Simulation summary

Crystal, Symmetry, System, measured, Functional, Remark, Result
BeLiP, "F-43m, #216", "bands: hse06, direction: fastest, kelvin: 300, field: 100, length: 50, screening: 0.054", -, "ensemble Monte Carlo (on r²SCAN's valleys corrected by HSE06, with an input set by hand)", with an input chosen by hand, electron peak velocity v_peak 1.95 10⁷ cm/s; field required for 90% of maximum electron velocity 120 kV/cm; electron drift velocity reduction from E_peak to 2E_peak 16 %; electron drift velocity at 100 kV/cm 1.64 10⁷ cm/s; average energy per electron in an electric field of 100 kV/cm 0.098 eV; average electron velocity over the first 50 nm at 100 kV/cm 1.54 10⁷ cm/s
211 MAX phase vanadium aluminum carbide, -, -, "density = 4.87 g/cm³ (theoretical density from lattice parameters), a = 2.91, c = 13.1 Å (MAX phase, single crystal)", PBEsol, -, crystal density 5.000 g/cm3; average nearest-neighbor distance 2.179 angstrom; cell parameter a 2.880 angstrom; cell length c 13.03 angstrom; mean distance d_avg of the 3 nearest atoms from the V site 2.000 angstrom
AuAg5F8, "I-4, #82", -, -, r2SCAN, -, m* of holes parallel to the (001) plane 7.0 m_e; m_h* (∥ c) 7.3 m_e
GaNbZr, "P4/nmm, #129", -, -, PET-MAD-S 1.6 (machine-learned potential), -, formation energy from the elements -0.49 eV atom⁻¹
ordered Ta0.5Nb0.5W0.5Mo0.5, "F-43m, #216", -, -, MS2, -, volume per atom 16.5 Å³/atom
Al4RuNi3, "P4/mmm, #123", -, -, r2SCAN, -, absorptive part of the interband relative permittivity at 0.5 eV 50; absorptive part of the interband relative permittivity at 0.75 eV 34; absorptive part of the interband relative permittivity at 1 eV 29; absorptive part of the interband relative permittivity at 1.25 eV 19; absorptive part of the interband relative permittivity at 1.5 eV 12; absorptive part of the interband relative permittivity at 2 eV 14
α-alumina, "R-3c, #167", Ca–vacancy defect pair (Ca_Al–Vac_Al), -, PBE0, Ca_Al–v_Al can rearrange into a lower defect, (-3/-2) level relative to the valence band maximum 2.82 eV
ordered Ga0.5Al1.5NAs, "Cm, #8", -, -, LDA, -, volume per atom 15.3 Å³/atom